Calculated properties

r2SCAN run on Hf1 Si2 (space group No. 180) finished: calculated electronic band gap = 0.0 eV [experiment: Hf1 Si2 (Cmcm): band gap = 0 eV (metallic, no gap)]
r2SCAN run on Cu1 Nb1 Ni1 Ru1 (space group No. 2) finished: calculated electronic band gap = 0.0 eV
vdW-DF-C09 run on Cu2 Ge1 Sb2 Sr1 (space group No. 164), (0001) biaxial strain, ε_∥ = +2%, ε_⊥ = 0 finished: calculated electronic band gap = 0.0 eV
PBEsol run on Mg2 Pb1 Se2 Te1 (space group No. 156) finished: calculated electronic band gap = 0.6 eV
HSE06 run on Ba3Sn2As4 (space group P21/c) finished: calculated electronic band gap = 1.3 eV
PBEsol+DMFT run on RbCoS2 (space group R-3m) finished: calculated electronic band gap = 0.9 eV
HSE06 run on Li2PuCl6 (space group P42/mnm) finished: calculated electronic band gap = 2.5 eV
HSE06+D3 run on B4 C1 (space group No. 8) finished: calculated electronic band gap = 3.8 eV [experiment: B4 C1 (icosahedral, R-3m): band gap = 2.0 eV]
HSE06 run on C14H12BrNO (space group No. 4) finished: calculated electronic band gap = 3.8 eV
HSE06 run on Rb3 Se1 Ta1 Te3 (space group No. 160) finished: calculated electronic band gap = 2.2 eV
HSE06 run on Au1 C1 N1 (space group No. 183) finished: calculated electronic band gap = 1.5 eV
HSE06 run on Ba2 Hg1 Sb2 (space group No. 36) finished: calculated electronic band gap = 0.5 eV